PBEsol, quasi-harmonic to first order, at constant pressure, with the electrons' part, if any run on La3Si6N11 (P4bm) finished: isobaric heat capacity C_p at 300 K (PBEsol) = 322 J/(mol K)
PBEsol, quasi-harmonic to first order, at constant pressure, with the electrons' part, if any run on fct CoPt finished: isobaric heat capacity C_p at 300 K (PBEsol) = 50.0 J/(mol K)
PBEsol, quasi-harmonic to first order, at constant pressure, with the electrons' part, if any run on Cu2SiS3 (P21/c) finished: isobaric heat capacity C_p at 300 K (PBEsol) = 132.0 J/(mol K)
PBEsol, quasi-harmonic to first order, at constant pressure, with the electrons' part, if any run on post-perovskite CaO3Pt finished: isobaric heat capacity C_p at 300 K (PBEsol) = 96.5 J/(mol K)
PBEsol, quasi-harmonic to first order, at constant pressure, with the electrons' part, if any run on Lu2CoGe2 (C2/m) finished: isobaric heat capacity C_p at 300 K (PBEsol) = 123.0 J/(mol K)
PBEsol, quasi-harmonic to first order, at constant pressure, with the electrons' part, if any run on Cr2GaC MAX phase (P63/mmc) finished: isobaric heat capacity C_p at 300 K (PBEsol) = 82.0 J/(mol K)
PBEsol, quasi-harmonic to first order, at constant pressure, with the electrons' part, if any run on Lu2Si2O7 (C2/m) finished: isobaric heat capacity C_p at 300 K (PBEsol) = 191 J/(mol K)
PBEsol, quasi-harmonic to first order, at constant pressure, with the electrons' part, if any run on Na5Ca4(AsO4)4F (I-4) finished: isobaric heat capacity C_p at 300 K (PBEsol) = 612 J/(mol K)